{"formula": "cubic Ni2Zn11", "sg": "I-43m", "xc": "r²SCAN", "C11 [GPa]": 228, "C12 [GPa]": 63.8, "C44 [GPa]": 42.4}
{"formula": "orthorhombic Mg5InSn2", "sg": "Immm", "xc": "r²SCAN", "remark": "elastically unstable", "C44 [GPa]": 18.7, "C55 [GPa]": -8.0, "C66 [GPa]": 17.0}
{"formula": "monoclinic Ba3MgW2O9", "sg": "C2", "xc": "r2SCAN+U", "C44 [GPa]": 77.4, "C55 [GPa]": 70.7, "C66 [GPa]": 73.0, "C15 [GPa]": 9.4, "C25 [GPa]": -7.9, "C35 [GPa]": 9.7}
{"formula": "orthorhombic Ca4MgS5", "sg": "Immm", "xc": "r²SCAN", "C11 [GPa]": 123, "C12 [GPa]": 27.0, "C13 [GPa]": 43.4, "C22 [GPa]": 135, "C23 [GPa]": 27.0, "C33 [GPa]": 123}
{"formula": "orthorhombic Y2PtAgGa4", "sg": "Amm2", "xc": "r²SCAN", "C11 [GPa]": 162, "C12 [GPa]": 87.2, "C13 [GPa]": 49.1, "C22 [GPa]": 190, "C23 [GPa]": 60.5, "C33 [GPa]": 201}
{"formula": "orthorhombic Co7Ir3", "sg": "Amm2", "xc": "r²SCAN", "C44 [GPa]": 156, "C55 [GPa]": 162, "C66 [GPa]": 162}
{"formula": "Hf2MoSi2", "sg": "P4/mbm", "xc": "r²SCAN", "C11 [GPa]": 324, "C12 [GPa]": 140, "C13 [GPa]": 112, "C33 [GPa]": 278, "C44 [GPa]": 148, "C66 [GPa]": 122}
{"formula": "Ag3AuIn3O8", "sg": "P-1", "xc": "r²SCAN", "C44 [GPa]": 5.7, "C55 [GPa]": 7.1, "C66 [GPa]": 50.1, "C14 [GPa]": 1.6, "C15 [GPa]": -6.5, "C16 [GPa]": -0.3}
{"formula": "Ca4Au3Ga", "sg": "Pmm2", "xc": "r²SCAN", "C11 [GPa]": 53.3, "C12 [GPa]": 44.1, "C13 [GPa]": 31.6, "C22 [GPa]": 72.0, "C23 [GPa]": 46.9, "C33 [GPa]": 76.8}
{"formula": "triclinic C3H9AsN6O4", "sg": "P-1", "xc": "r2SCAN+rVV10", "C45 [GPa]": 3.1, "C46 [GPa]": 4.5, "C56 [GPa]": -5.9}
{"formula": "VRuIrPt", "sg": "Pmmm", "xc": "r²SCAN", "C44 [GPa]": 235, "C55 [GPa]": 247, "C66 [GPa]": 265}
{"formula": "hexagonal MgNi6Si4", "sg": "P-6m2", "xc": "r²SCAN", "C11 [GPa]": 251, "C12 [GPa]": 151, "C13 [GPa]": 143, "C33 [GPa]": 245, "C44 [GPa]": 63.7}
{"formula": "CuAl6(PO4)4(OH)8·4H2O", "sg": "P-1", "xc": "r²SCAN", "C11 [GPa]": 154, "C12 [GPa]": 49.1, "C13 [GPa]": 47.8, "C22 [GPa]": 174, "C23 [GPa]": 50.2, "C33 [GPa]": 196}
{"formula": "tetragonal Zr2RhGe2", "sg": "P4/mbm", "xc": "r²SCAN", "C11 [GPa]": 268, "C12 [GPa]": 112, "C13 [GPa]": 114, "C33 [GPa]": 232, "C44 [GPa]": 106, "C66 [GPa]": 106}
{"formula": "VZn8", "sg": "I4/mmm", "xc": "r²SCAN", "C11 [GPa]": 148, "C12 [GPa]": 50.2, "C13 [GPa]": 83.2, "C33 [GPa]": 138, "C44 [GPa]": 60.5, "C66 [GPa]": 38.5}
{"formula": "tetragonal ZrCuSi", "sg": "P4/nmm", "xc": "r²SCAN", "C11 [GPa]": 261, "C12 [GPa]": 95.6, "C13 [GPa]": 101, "C33 [GPa]": 269, "C44 [GPa]": 98.6, "C66 [GPa]": 134}
{"formula": "cubic Li2PtAl", "sg": "F-43m", "xc": "r²SCAN", "C11 [GPa]": 118, "C12 [GPa]": 78.3, "C44 [GPa]": 64.9}
{"formula": "euclase (BeAlSiO4(OH))", "xc": "r²SCAN", "C46 [GPa]": 12.8}
{"formula": "orthorhombic Na5MnZr2F15", "sg": "Cmcm", "xc": "r2SCAN+U", "C11 [GPa]": 92.6, "C12 [GPa]": 29.8, "C13 [GPa]": 26.4, "C22 [GPa]": 97.5, "C23 [GPa]": 40.5, "C33 [GPa]": 81.7}
{"formula": "orthorhombic Mg2ZnF6", "sg": "Pnnm", "xc": "r²SCAN", "C44 [GPa]": 47.8, "C55 [GPa]": 36.3, "C66 [GPa]": 39.3}
{"formula": "orthorhombic Sc2Mg3Ni2", "sg": "Cmmm", "xc": "r²SCAN", "C11 [GPa]": 75.6, "C12 [GPa]": 52.1, "C13 [GPa]": 61.9, "C22 [GPa]": 80.9, "C23 [GPa]": 32.0, "C33 [GPa]": 92.7}
{"formula": "monoclinic KDyP4O12", "sg": "C2/c", "xc": "r²SCAN", "C44 [GPa]": 34.4, "C55 [GPa]": 33.0, "C66 [GPa]": 28.0, "C15 [GPa]": -2.2, "C25 [GPa]": 4.6, "C35 [GPa]": -1.7}
{"formula": "orthorhombic LiCaN", "sg": "Pnma", "xc": "r²SCAN", "C44 [GPa]": 44.1, "C55 [GPa]": 45.0, "C66 [GPa]": 40.8}
{"formula": "monoclinic CsMnF4·2H2O", "sg": "C2/c", "xc": "r2SCAN+U", "C44 [GPa]": 7.8, "C55 [GPa]": 13.3, "C66 [GPa]": 10.7, "C15 [GPa]": 3.6, "C25 [GPa]": 4.0, "C35 [GPa]": 2.0}
{"formula": "orthorhombic Pd4PtSn", "sg": "Cmmm", "xc": "r²SCAN", "C44 [GPa]": 83.2, "C55 [GPa]": 49.4, "C66 [GPa]": 78.1}
{"formula": "La8Mg2Zn", "sg": "C2/m", "xc": "r²SCAN", "C44 [GPa]": 17.7, "C55 [GPa]": 12.6, "C66 [GPa]": 16.4, "C15 [GPa]": -4.8, "C25 [GPa]": 4.9, "C35 [GPa]": -1.5}
{"formula": "TlBF4", "sg": "Pnma", "xc": "r²SCAN", "C11 [GPa]": 32.5, "C12 [GPa]": 24.5, "C13 [GPa]": 13.2, "C22 [GPa]": 29.6, "C23 [GPa]": 13.9, "C33 [GPa]": 33.5}
{"formula": "hexagonal TaIr3", "sg": "P63/mmc", "xc": "r²SCAN", "C11 [GPa]": 645, "C12 [GPa]": 210, "C13 [GPa]": 187, "C33 [GPa]": 706, "C44 [GPa]": 177}
{"formula": "orthorhombic Zr5Si", "sg": "Cmmm", "xc": "r²SCAN", "C11 [GPa]": 128, "C12 [GPa]": 85.3, "C13 [GPa]": 101, "C22 [GPa]": 122, "C23 [GPa]": 85.6, "C33 [GPa]": 133}
{"formula": "tetragonal CaY2", "sg": "I4/mmm", "xc": "r²SCAN", "C11 [GPa]": 58.1, "C12 [GPa]": 7.3, "C13 [GPa]": 25.8, "C33 [GPa]": 33.1, "C44 [GPa]": 22.8, "C66 [GPa]": 13.6}
{"formula": "marcasite-type NaO2", "xc": "r²SCAN", "C44 [GPa]": 2.9, "C55 [GPa]": 21.4, "C66 [GPa]": 20.0}
{"formula": "orthorhombic Y3Ni2Ga7", "sg": "Cmmm", "xc": "r²SCAN", "C44 [GPa]": 47.5, "C55 [GPa]": 53.7, "C66 [GPa]": 57.7}